Q: What does r²SCAN+rVV10 give for hexagonal AsBa in P-62m (calculated at 300 K)?
A: The κ_lat (a axis) is 2.3 W/(m K), the b-direction phonon thermal conductivity kph is 2.3 W/(m K) and the phonon thermal conductivity parallel to c is 2.2 W/(m K).

Q: What does r²SCAN with spin–orbit coupling give for Cr3Ni12Ga in P4/mmm?
A: The magnetization due to electron spin is 0.38 T.

Task: estimate the PBEsol result for chalcopyrite As2MgSi in I-42d (temperature: 300).
Answer: κL along the c axis at 300 K from the phonon BTE with PBEsol 10.82 W/(m K)

Task: estimate the rev-vdW-DF2 result for tetragonal Cu2GeSiSr in I4mm.
Answer: N(E) within ~0.2 eV of EF 0.320 states/eV per atom

Task: estimate the r2SCAN result for tetragonal Hf4Mn3Ru in P4/mmm.
Answer: total ms (with SOC) 2.81 μB per formula unit

Q: What does r2SCAN give for hexagonal AlInY in P-6m2?
A: The reflectance (λ = 450 nm) is 56 %, the reflectance (λ = 550 nm) is 55 %, the reflectance (λ = 633 nm) is 53 % and the reflectance (λ = 650 nm) is 54 %.

Q: What does r2SCAN give for orthorhombic AsBa2Pd3 in Pmm2?
A: The bare conduction-electron plasma energy Ep is 2.96 eV, the minimum unscreened plasma energy over polarizations is 1.22 eV, the lowest bulk plasmon energy is 9.35 eV, the solar absorptance αs (opaque) is 53 %, the visible light transmission (VLT) through a 10 nm film is 38 % and the width of the energy range where the principal components of Re ε differ in sign is 0.00 eV.

Task: estimate the PBEsol result for RbErS2 in R-3m (at 4 GPa).
Answer: volume strain εV -7.315 %

Q: What does r2SCAN give for monoclinic GaGe4Ni2Y4 in C2/m?
A: The bulk modulus K is 96 GPa.

Task: estimate the PBE0 result for wolframite-type InO4V.
Answer: theoretical lowest direct band-gap energy E_dir 3.770 eV

Task: estimate the vdW-DF-cx result for monoclinic As8S5SeTe6 in Pm.
Answer: mh* (harmonic average over directions) 0.393 m₀

Task: estimate the r²SCAN+rVV10 with HSE06 band edges result for BaS(100) deposited on Ca4P2O(001).
Answer: VBM of BaS relative to Ca4P2O -1.33 eV and CBM of BaS relative to Ca4P2O -0.298 eV